First-principles data

With r2SCAN with spin–orbit coupling, we obtain for CrSnF₄ in C2/c a Cr orbital magnetic moment (spin quantization axis along [0.53 0 1]) of -0.036 μ_B. Calculations on a (112)-oriented SrPdF₄ surface in I4/mcm (outermost layer F, subsurface 2 F, from the bulk band edges) with DFT (r2SCAN) yield a surface ionization energy of 6.8 eV. Calculations on LaMg₄Cu₂ in Cmmm with DFT (r2SCAN) yield an E_f of -0.1 eV atom⁻¹. With DFT (r2SCAN), we obtain for ordered Hf₀.₇₅Ti₀.₂₅O₂ in P-1 a K of 176 GPa. With DFT (PBEsol), we obtain for NiRh2Zn3 in P4/mmm (on the lattice of NiAu2Zn3) an intrinsic resistivity at 300 K of 10 micro-ohm cm. With DD-r2SCANH with spin-orbit coupling, we obtain for TeO3 in R-3c a smallest vertical gap relative to the band gap E_g, both from DD-r2SCANH of 0.01 eV. Calculations on Sc₃MgCu₈ in P3m1 with DFT (r2SCAN) yield a cell volume per atom of 15 A^3/atom. Calculations on a nitrogen substitutional on oxygen in CaBi₂O₄ in C2/c (Wyckoff position 8f (0.22, 0.18, 0.16)) with r2SCAN with HSE06 band edges yield a zero-phonon line (ZPL) for electron capture at q = 0 of 2.09 eV, a Franck–Condon relaxation energy on electron trapping by the 0 charge state of 0.85 eV, a ⟨ħω⟩ (e⁻ capture, initial q = 0) of 41 meV, a Huang–Rhys factor S (lower bound, electron capture, q = 0) of 20.5, a classical activation energy for non-radiative electron capture by a centre of charge 0 of 0.46 eV and an emission maximum assuming radiative electron capture by a center of charge 0 of 1.24 eV. Calculations on ordered CdSe₀.₄Te₀.₆ in I-4m2 with DFT (PBEsol) yield a lowest optical phonon frequency at Γ (imaginary shown as negative) of 28.92 cm^-1, an average κ_L at 300 K of 3.771 W/(m K), an in-plane (⊥ c) lattice thermal conductivity at 300 K of 4.074 W/(m K) and an average κ_L at 300 K (isotopically pure) of 3.814 W/(m K). Calculations on NiTaN₂ in R-3m with DFT (r2SCAN) yield a calculated density of 9.06 g/cm³, a decomposition energy ΔE_d (compound minus competing phases) of 268 meV per atom and an electronic density of states at the Fermi level N(E_F) of 0.75 per eV per atom. Calculations on Pb vacancy in Pb2B2O5 in P1 (site 1a at 0.57 0.95 0.86) with hybrid DFT (HSE06) (remark: further charges may be stable) yield a transition level ε(-/2-) measured from the VBM of 1.03 eV and a transition level ε(-/2-) measured down from the CBM of 2.74 eV. With DFT (r2SCAN), we obtain for BaHfV₂O₈ in P-3m1 a m_n* parallel to the (001) plane of 1.1 m₀ and an electron effective mass m_e* along the c direction of 3.5 m₀. Calculations on Tl2LaPuSe4 in P2/m with r2SCAN+rVV10 yield a V_zz at the La nucleus of 4.22 ×10²¹ V/m², an EFG asymmetry (La) of 0.27, an unsigned quadrupole coupling constant (QCC) of La of 21.0 MHz and a highest pure quadrupole resonance frequency of lanthanum of 4.47 MHz. With DFT (r2SCAN), we obtain for SrMn3P2 in C2/m a cell volume per atom of 18 A^3/atom. Calculations on P63/mmc GaS(0001) on P-3m1 MgO2H2(0001) with r2SCAN+rVV10 yield a work of separation of 0.225 J m⁻², a shortest film–substrate distance of 2.43 Å and a dipole potential step across the interface of 0.115 eV. Calculations on Cs₂LiAuF₆ in I4/mmm with DFT (r2SCAN) yield a lowest optical phonon frequency at Γ (imaginary shown as negative) of 56.92 cm^-1, a mean clamped-ion dielectric constant of 2.571, an isotropically averaged refractive index n(λ → ∞) of 1.603 and a birefringence (n_e − n_o) of -0.112.